DFT results

With MS-B86bl, we obtain for 2H-copper(I) aluminate (P63/mmc) a cell volume V of 81.19 Å³ and a number of atoms in the cell of 8.
Calculations on trigonal Zr2CN (P3m1) with DFT-r2SCAN yield a unit cell volume (12 atoms) of 151.0 Å³.
With DFT-PBEsol, we obtain for trigonal Ga3InSb4 (P3m1) a volume of the unit cell of 240.4 Å³, a number of formula units Z of 1 and a volume per atom of 30.05 Å³.
Calculations on cubic Co3Hf (Pm-3m) with DFT-PBEsol yield a conventional cell volume (Z = 1) of 49.23 Å³.
Calculations on monoclinic MoNb6 (C2/m) with r²SCAN+rVV10 yield a cell volume V (14 atoms) of 244.7 Å³.
Calculations on cubic AlGaO3 (Pm-3m) with WC yield a unit-cell volume of 48.25 Å³, a number of atoms in the cell of 5 and a volume per atom of 9.650 Å³.
With r²SCAN+rVV10, we obtain for orthorhombic SiSeS (Cmmm) a cell volume (12 atoms) of 297.2 Å³.
With PET-OMAD-S (machine-learned potential), we obtain for Na4Au2CSe (Amm2) a unit cell volume (Z = 2) of 321.8 Å³.
With r²SCAN+rVV10, we obtain for Na2MgSiTe4 (I-4) a conventional cell volume (Z = 2) of 532.2 Å³.
Calculations on ZrSnTaSe4Te2 (Cm) with BEEF-vdW yield a cell volume V of 536.7 Å³, a number of atoms in the cell of 18 and a volume per atom of 29.82 Å³.
Calculations on Ba6MgPbO2 (Fm-3m) with r²SCAN+rVV10 yield a volume of the conventional unit cell of 1330 Å³, a number of atoms in the cell of 40 and a volume per atom of 33.26 Å³.
Calculations on tetragonal GaNbTa2 (P4/mmm) with DFT-r2SCAN yield a unit-cell volume (Z = 1) of 68.36 Å³ and a volume per atom of 17.09 Å³.
Calculations on Ca2IrGaN (P4/mmm) with DFT-HSE06 yield a unit-cell volume (5 atoms) of 95.29 Å³ and a volume per atom of 19.06 Å³.
Calculations on Ti6MoCu (Pmmm) with DFT-PBEsol (remark: doubtful: it relaxed to a cell whose proportions differ from the given one's by over 8%) yield a unit cell volume (8 atoms) of 124.7 Å³.
With DFT-PBEsol, we obtain for RuPt (P4/mmm) a unit cell volume of 28.24 Å³, a number of formula units Z of 1 and a volume per atom of 14.12 Å³.
With DFT-r2SCAN, we obtain for hexagonal PbBa2Br3I3 (P-62m) a unit cell volume of 323.1 Å³ and a number of formula units Z of 1.
With PET-OMat-S (machine-learned potential), we obtain for Mg2SeTe (R3m) a unit-cell volume (hexagonal axes) of 367.2 Å³ and a number of atoms in the cell of 12.
With DFT-HSE06, we obtain for triclinic HgZnGe2P2As2 (P1) a unit cell volume (8 atoms) of 180.2 Å³.
With r²SCAN+U, we obtain for LuNiO3 (P21/c) a cell volume (20 atoms) of 205.6 Å³ and a volume per atom of 10.28 Å³.
With DFT-PBEsol, we obtain for hexagonal Ga2Pt3Sr (P6/mmm) a cell volume of 108.3 Å³, a number of formula units Z of 1 and a volume per atom of 18.05 Å³.
With DFT-r2SCAN, we obtain for cubic trinickel silicide (Pm-3m) a unit-cell volume (Z = 1) of 41.64 Å³ and a volume per atom of 10.41 Å³.
With rev-vdW-DF2, we obtain for triclinic SnSeTe (P1) a cell volume V (6 atoms) of 197.9 Å³.
Calculations on hexagonal close-packed titanium with MACE-MPA-0 (machine-learned potential) yield a cell volume V (2 atoms) of 34.55 Å³ and a volume per atom of 17.28 Å³.
With revPBE, we obtain for IrSi (P213) a cell volume (8 atoms) of 108.9 Å³.
With vdW-DF-C09, we obtain for cubic palladium monosilicide (P213) a unit cell volume (Z = 4) of 114.8 Å³ and a volume per atom of 14.35 Å³.
With DFT-r2SCAN, we obtain for tetragonal SnInAg2Ba (I4mm) a unit-cell volume of 271.7 Å³, a number of formula units Z of 2 and a volume per atom of 27.17 Å³.
With r²SCAN+U, we obtain for ZnFeO3 (R3) a unit-cell volume (hexagonal axes, Z = 6) of 295.2 Å³ and a volume per atom of 9.840 Å³.
With DFT-r2SCAN, we obtain for monoclinic ScS2 (C2/m) a unit-cell volume (12 atoms) of 235.9 Å³.
Calculations on orthorhombic AlFeN2 (Pna21) with DFT-r2SCAN yield a unit cell volume of 173.9 Å³ and a number of formula units Z of 4.
With PET-OMat-S (machine-learned potential), we obtain for orthorhombic PtZr2 (Immm) a cell volume V of 120.3 Å³ and a number of formula units Z of 2.
Calculations on Cu2Al2Se3S (C2) with DFT-r2SCAN yield a unit-cell volume of 331.8 Å³, a number of formula units Z of 2 and a volume per atom of 20.74 Å³.
With r²SCAN+rVV10, we obtain for rhombohedral bismuth magnesium titanate (R3) a volume of the unit cell (hexagonal axes, 30 atoms) of 372.0 Å³ and a volume per atom of 12.40 Å³.